Computed values

formula & space group & case & theory & remark & result & observed \\
\hline
LiIrTe$_{2}$ & R$\bar{3}$m & - & BEEF-vdW & - & volume per atom 24 Å^3/atom & - \\
YPt3 on InAs(001) & - & - & r2SCAN with HSE06 band edges & this method failed its lab check & Φ$_{Bn}$ -0.36 eV; Φ$_{Bp}$ 0.61 eV & - \\
BaGeV$_{2}$O$_{8}$ & P$\bar{3}$ & at 300 K & r2SCAN & - & κ$_{lat}$ (a axis) 2.8 W/mK; lattice thermal conductivity along [010] 2.8 W/mK; lattice thermal conductivity along [001] 1.8 W/mK & - \\
Ca3(BO3)As & P63/mmc & - & r2SCAN & - & pressure coefficient of the highest-frequency mode 9.2 cm-1/GPa; γ$_{i}$ of the highest-frequency mode 0.48; lowest mode Grüneisen parameter γ$_{i}$, excluding modes below 50 cm-1 -0.09; bulk modulus (K) 68 GPa & - \\
orthorhombic Sc$_{2}$W$_{3}$O$_{12}$ & - & - & HSE06, of the electrons alone, at long wavelengths & - & optical birefringence 0.020; refraction index 1.676 & - \\
orthorhombic tridymite (SiO$_{2}$) & C222$_{1}$ & +2% uniaxial strain along [100] & MS-B86bl & - & strain energy 0.787 meV atom⁻¹; uniaxial stress (tension positive) 1.206 GPa & - \\
hexagonal diamond Si & P6$_{3}$/mmc & N$_{\mathrm{Si}}$ defect & r2SCAN with HSE06 band edges & - & ZPL position for electron capture by a center of charge 0 0.51 eV; lattice relaxation energy for electron capture by the 0 charge state 0.35 eV; average phonon energy ⟨ħω⟩ for electron trapping at a defect of charge 0 12 meV; Huang–Rhys factor (lower bound) for electron capture in the 0 charge state 29.9; classical energy barrier to non-radiative electron capture by the defect in charge state 0 0.02 eV & - \\
CuGaS2 & R-3m & - & TASK & - & hole effective mass (harmonic mean over directions) 0.683 m_0 & CuGaS2 (chalcopyrite, I-42d): hole mass = 0.69 m_e \\
Ti$_{2}$Pd$_{9}$In & P4/mmm & - & r2SCAN & - & Drude plasma frequency 2.67 eV; rms electron group velocity at E$_{F}$ 3.78 ×10⁵ m/s; product of resistivity and mean free path 29.9 ×10⁻¹⁶ Ω m²; smallest principal plasma frequency 2.18 eV; ω$_{p}$,max 2.88 eV; electrical resistivity times electron mean free path (ρ·λ) for transport along the best axis 25.9 ×10⁻¹⁶ Ω m² & - \\
C$_{11}$H$_{11}$NOS$_{2}$ & P$\bar{1}$ & - & r2SCAN+rVV10 & - & formation energy from the elements -0.1 eV per atom & - \\
ordered Sn$_{0.25}$Ge$_{0.75}$Te & Pm$\bar{3}$m & (310) face & r2SCAN+rVV10 & perhaps lowered by a distortion & surface energy γ 0.3 J/m^2 & - \\
CrHfTaO$_{6}$ & P4$_{2}$nm & at 300 K & r2SCAN+U & - & 50% quantile of the κ$_{L}$-weighted phonon frequency distribution for a 100 nm grain size 91 cm-1; 90% quantile of the κ$_{L}$-weighted phonon frequency distribution for a 100 nm grain size 255 cm-1 & - \\
Ra2NiTe3O12 & R-3m & - & r2SCAN+U & - & absolute value of the spin moment μ$_{S}$ at the Ni site (SOC included) 1.71 μB & - \\
C$_{9}$H$_{11}$NOS & P$\bar{1}$ & - & r2SCAN+rVV10 shifted to the HSE06 gap & - & index of refraction at 23° to the b-axis for a wavelength of 589 nm 1.62; refractive index at 589 nm for light polarized at 15° to a 1.85; 589 nm refractive index for polarization 40° off the c-axis 2.07 & - \\
GdScO$_{3}$ & R$\bar{3}$ & - & r2SCAN & - & Gd phonon band center 136 cm-1; Sc phonon band center 282 cm-1; O phonon band center 395 cm-1 & - \\
LaOsAl$_{4}$ & Pmma & -1.2% biaxial strain in the (010) plane & MACE-MPA-0 (machine-learned potential) & - & volume per atom 19 Å^3/atom & - \\
BaBiRuO$_{6}$ & P312 & - & r2SCAN and HSE06 & - & elastic constant C$_{11}$ 175 GPa; elastic constant C$_{12}$ 97.8 GPa; elastic constant C$_{13}$ 51.4 GPa; elastic constant C$_{33}$ 92.7 GPa; elastic constant C$_{44}$ 32.2 GPa; elastic constant C$_{15}$ -13.9 GPa & - \\
Ta$_{2}$PdSe$_{2}$S$_{4}$ & C2/m & - & r2SCAN+SOC & The undoped crystal's own electrons and holes change the coefficient by 10 μV/K or more up to 10²⁰ per cm³ at 300 K, up to 10²⁰ at 600 K and up to 10²¹ at 900 K, and the second set's often at heavier doping and lower temperature too. Those values, of which some even have their sign reversed, hang on the overlap, and on giving electrons and holes the same relaxation time. r2SCAN can close a real gap. HSE06 gives these bands no gap & S$_{undoped}$(300 K) with DOS scattering 11 μV/K; S$_{undoped}$(600 K) with DOS scattering 37 μV/K; S$_{undoped}$(900 K) with DOS scattering 42 μV/K & - \\
Nb$_{3}$V$_{8}$Al & P3m1 & - & r2SCAN & - & interband part of Im ε(ω) at a photon energy of 3 eV 22; interband part of Im ε(ω) at a photon energy of 5 eV 12 & - \\
Al & - & (10-11) film, about 11 Å thick, with In for the outermost Al & optB86b-vdW & - & density of states N(E) averaged over approximately E$_{F}$ ± 0.2 eV 0.504 states/eV per atom & - \\
VS & P21/m & - & r2SCANh & - & calculated minimum direct band gap 2.01 eV; density 4.21 g cm⁻³; energy above the lowest-energy combination of other phases 94 meV atom⁻¹ & VS (phase not stated): density = 4.89 g/cm³ \\
Cu$_{2}$InSe$_{3}$ & Cc & - & HSE06 & - & calculated band gap E$_{g}$ 0.0 eV & - \\
Cu$_{3}$Au$_{8}$Zn$_{2}$ & Cmmm & - & r2SCAN & - & real part of the dielectric function at 633 nm -16; ε$_{2}$ at 633 nm 8.8 & - \\
GaTi$_{4}$N$_{3}$ & P6$_{3}$/mmc & - & r2SCAN & - & K$_{0}$ 217 GPa & - \\